Simulation summary

K8O3Br2 (space group C2/m)
functional: r2SCAN+rVV10
mean Bader charge on potassium atoms: 0.78 e
mean Bader charge on oxygen atoms: -1.50 e
mean Bader charge on bromine atoms: -0.86 e

PtCo4 (space group Imma)
functional: r2SCAN with spin–orbit coupling
magnetic polarization J (spin only): 1.58 T

Nb2C (space group P-3m1), at 600 K
functional: DFT (r2SCAN)
cubic force at classical thermal amplitudes (% of harmonic): 16
percent 4-phonon contribution to τ⁻¹ of heat-carrying phonons: 18
off-diagonal contribution to lattice thermal conductivity in percent: 0.00

Mn2WV6 (space group C2/m)
functional: DFT (r2SCAN)
imaginary dielectric function ε2 (interband only) at 0.5 eV: 90
imaginary dielectric function ε2 (interband only) at 0.75 eV: 51
imaginary dielectric function ε2 (interband only) at 1 eV: 42
imaginary dielectric function ε2 (interband only) at 1.25 eV: 42
imaginary dielectric function ε2 (interband only) at 1.5 eV: 34
imaginary dielectric function ε2 (interband only) at 2 eV: 32